First-principles data

| Compound | Symmetry | Functional | Result |
|---|---|---|---|
| sulfur (S) | Pm-3m, #221 | rev-vdW-DF2 | cell volume V 17.34 Å³; number of atoms in the cell 1 |
| Mg₂Pt₇Au | P4/mmm, #123 | r²SCAN | unit-cell volume 308.2 Å³; number of formula units Z 2 |
| K₂PbBe₂F₈ | R-3m, #166 | r2SCAN+rVV10 | unit-cell volume (hexagonal axes, 39 atoms) 505.8 Å³ |
| Rb₂AgMoF₆ | Fm-3m, #225 | PBE | volume of the conventional unit cell (40 atoms) 734.0 Å³; volume per atom 18.35 Å³ |